Task: estimate the GGA-PBEsol result for Ti2MoSiGe5 (space group C2).
Answer: E_form -0.46 eV/atom

Task: estimate the r²SCAN result for La2HfPt4Ge3 (space group P-4m2).
Answer: E_form -1.04 eV/atom